First-principles data

At the r2SCAN meta-GGA level, V₂LiSe₄ in C2/m shows a convex hull distance ΔE_hull of 28 meV per atom, an energy of cohesion of 4.02 eV per atom, a density of states at the Fermi level of 0.41 per eV per atom, an unrenormalised electronic heat capacity coefficient of 6.79 mJ/(mol K²) and a volumetric mass density of 4.97 g/cm^3.
At the r²SCAN, harmonic level, BeB₂O₄ in R3̄ shows an upper edge divided by lower edge of the lowest-frequency gap in the r2SCAN phonon spectrum (set to 1 without a gap) of 1.01, a zero-point energy E_ZP from r2SCAN phonons of 131.0 meV per atom and a lattice vibrational entropy (r2SCAN, T = 298 K) of 44.8 J/(mol K).
At the r²SCAN, harmonic level, SnCdSbP in Cc shows a zero-point energy E_ZP from r2SCAN phonons of 28.5 meV per atom and a lattice vibrational entropy (r2SCAN, T = 298 K) of 155.6 J/(mol K).
According to r2SCAN meta-GGA, K₄UO₁₀P₂ in P4₂/nmc has a lattice vibrational entropy at 50 K of 51 J/(mol K), a lattice vibrational entropy at 100 K of 151 J/(mol K), a lattice vibrational entropy at 200 K of 311 J/(mol K), a lattice vibrational entropy at 298 K of 428 J/(mol K), a lattice vibrational entropy at 600 K of 673 J/(mol K) and a lattice vibrational entropy at 1000 K of 877 J/(mol K).
At the r²SCAN, quasi-harmonic to first order, at constant pressure, with the electrons' part, if any level, BiSrNa in P6̄2m shows a r2SCAN isobaric heat capacity at 300 K of 74.7 J/(mol K).
According to r2SCAN meta-GGA, PdRh₄La₇ in Cm has a convex hull distance ΔE_hull of 34 meV per atom, an energy of cohesion of 5.14 eV per atom, a density of states at the Fermi level of 0.70 per eV per atom, an unrenormalised electronic heat capacity coefficient of 19.8 mJ/(mol K²) and a volumetric mass density of 7.32 g/cm^3.
At the PBEsol+DMFT level, NiRu₂W in P4/mmm (-1% strain applied along the [001] axis) shows a linear specific heat coefficient γ of 6.448 mJ/(mol K²).
According to r2SCAN meta-GGA, Hf₂CeN₄ in Cmcm has a convex hull distance ΔE_hull of 4 meV per atom, an energy of cohesion of 6.95 eV per atom, a density of states at the Fermi level of 0.013 per eV per atom, an unrenormalised electronic heat capacity coefficient of 0.21 mJ/(mol K²), a volumetric mass density of 10.19 g/cm^3 and a ΔE_f with SOC of -1.824 eV per atom.